Computed values

MgN6 in P-3m1, no. 164 was studied in r2SCAN+rVV10, where its unit cell volume equals 89.81 Å³, its number of atoms in the cell equals 7 and its volume per atom equals 12.83 Å³.